DFT (r2SCAN) run on Ni13Ga9 finished: volume change on formation from the elements = -15.03 %, formation enthalpy ΔHf = -797.9 kJ/mol, energy above the convex hull of competing phases = -13.9 kJ/mol, Young's modulus E = 194.000 GPa, B0 = 174.8 GPa, isotropic shear modulus G = 73.8 GPa
PBEsol+DMFT run on CrRu3 (Pmmn) finished: electronic specific heat coefficient Cel/T = 13.068 mJ/(mol K²)
PBEsol+DMFT run on Co1 Mg2 Pt1 Sb2 (P-4m2) finished: electronic specific heat coefficient Cel/T = 13.440 mJ/(mol K²)
PBEsol+DMFT run on Zr2IrCo (R-3m) finished: electronic specific heat coefficient Cel/T = 21.252 mJ/(mol K²)
DFT (r2SCAN) run on Ir2 La1 O6 (P-31m) finished: heat capacity at 50 K and constant volume = 35.1 J/(mol K), heat capacity at 100 K and constant volume = 75.6 J/(mol K), heat capacity at 200 K and constant volume = 137.7 J/(mol K), heat capacity at 298 K and constant volume = 173.7 J/(mol K), heat capacity at 600 K and constant volume = 208.8 J/(mol K), heat capacity at 1000 K and constant volume = 218.7 J/(mol K)
PBEsol+DMFT run on NiAs-type titanium(II) telluride (TiTe) (P6_3/mmc), under 3 GPa finished: electronic specific heat coefficient Cel/T = 5.340 mJ/(mol K²)
PBEsol+DMFT run on Ca1 Co1 P2 Rh1 (I-4m2), under 8 GPa finished: electronic specific heat coefficient Cel/T = 9.450 mJ/(mol K²)
PBEsol+DMFT run on Ga1 Ir1 Ru1 V1 (F-43m), under 4.5 GPa finished: electronic specific heat coefficient Cel/T = 18.968 mJ/(mol K²)
r2SCAN+rVV10 run on Ag1 Ba1 Cu1 Sb2 (P4/nmm) finished: E_hull = 0.0 meV/atom, cohesive energy = 3.61 eV atom⁻¹, density of states at the Fermi energy = 0.35 per eV per atom, bare Sommerfeld coefficient = 4.05 mJ/(mol K²), D_calc = 7.40 g/cm3, DFT+SOC formation energy = -0.590 eV atom⁻¹
DFT (r2SCAN) run on Co1 Hf1 V1 (Amm2) finished: E_hull = 70 meV/atom, cohesive energy = 5.46 eV atom⁻¹, density of states at the Fermi energy = 0.71 per eV per atom, bare Sommerfeld coefficient = 5.04 mJ/(mol K²), D_calc = 10.91 g/cm3, DFT+SOC formation energy = -0.210 eV atom⁻¹
DFT (r2SCAN) run on Ba6AgAu2N (R3) finished: E_hull = 88 meV/atom, cohesive energy = 3.14 eV atom⁻¹, density of states at the Fermi energy = 0.73 per eV per atom, bare Sommerfeld coefficient = 17.3 mJ/(mol K²), D_calc = 5.60 g/cm3, DFT+SOC formation energy = -0.469 eV atom⁻¹
DFT (r2SCAN) run on Cu1 Ga1 Hf1 (P6_3mc) finished: E_hull = 0.0 meV/atom, cohesive energy = 4.83 eV atom⁻¹, density of states at the Fermi energy = 0.19 per eV per atom, bare Sommerfeld coefficient = 1.38 mJ/(mol K²), D_calc = 10.72 g/cm3, DFT+SOC formation energy = -0.466 eV atom⁻¹